We ran r2SCAN+rVV10 on HZO glass (Zr:Hf = 61:39) (remark: a learned potential made the glass) and found that its gravimetric density is 7.032 g/cm3, its elastic modulus (E) is 141.954 GPa, its ⟨CN_cation⟩ is 6.535, its average bond length is 2.123 angstrom and its formation energy is -3.684 eV per atom.
We ran r2SCAN on IrCo2V (P4/mmm) and found that its volumetric mass density is 12.5 g/cm3.
When NaGaSi2O6 (Pbca) is calculated with r2SCAN, the volumetric mass density is 3.90 g/cm3, the ΔE vs. competing phases is 7 meV per atom and the E_coh is 5.72 eV per atom.
When NiAg2F4 (Pbam) is calculated with r2SCAN, the volumetric mass density is 6.47 g/cm3, the ΔE vs. competing phases is 0 meV per atom and the E_coh is 3.61 eV per atom.
We ran r2SCAN+D3(BJ) on C12Cl8N4Se2 (C2/m) and found that its volumetric mass density is 2.359 g/cm3, its average distance from each atom to its closest neighbor is 1.515 angstrom, its unit-cell edge length a is 8.648 angstrom, its unit cell dimension b is 6.985 angstrom, its unit-cell parameter c is 15.23 angstrom and its β (conventional cell) is 100.9 °.
We ran r2SCAN on Zr2Sm2O7 (Fd-3m) and found that its volumetric mass density is 6.60 g/cm3 and its ΔE vs. competing phases is 0 meV per atom. Measurements on it find a density of 6490 kg/m³.
We ran r2SCAN+U on NiCuAg2O4 (P2/m) and found that its volumetric mass density is 7.19 g/cm3.
We ran r2SCAN+rVV10 on Sr2PdO3 (Immm) and found that its volumetric mass density is 6.13 g/cm3, its ΔE vs. competing phases is -39 meV per atom and its E_coh is 5.15 eV per atom. In the lab, Sr2PdO3 (Immm) shows a density of 6.06 g/cm³ (X-ray density, X-ray powder diffraction).